Computed values

Mo3SbTe5 (space group No. 164) / r2SCAN+D4 / net magnetic moment per f.u.: 0.00 Bohr magnetons
Y5SeS5 (space group No. 12) / r²SCAN / total spin moment per formula unit: 0.00 μB
MnFeAl2Sn2 (space group No. 115) / GGA-PBEsol (remark: another spin order may be lower) / total spin moment per formula unit: 2.23 μB
Cs2CuO2 (space group No. 71) / r2SCAN+rVV10 / magnetic moment: 0.00 μB per formula unit
RaNiO3 (space group P63/mmc) / r2SCAN+U / total magnetic moment: 0.00 μB per formula unit
Sr4YBi2AlO12 (space group No. 148) / r2SCAN+rVV10 / magnetic moment per formula unit: 0.00 μB
chalcopyrite magnesium silicon arsenide / HSEsol / net moment: 0.00 μB/formula unit
LaPtGe (space group No. 109) / r²SCAN / net moment: 0.00 μB/formula unit
Mn3Bi (space group Cmcm) / r²SCAN / net magnetic moment: 0.00 μB/formula unit
ZnBrCl (space group No. 36) / HSE06+D3 / net magnetic moment: 0.00 μB/formula unit
Ag3VSe4 (space group P-43m) / r²SCAN / magnetic moment: 0.00 μB per formula unit
Ge5SbTe7 (space group No. 8) / r2SCAN+rVV10 / total magnetization: 0.00 μB per formula unit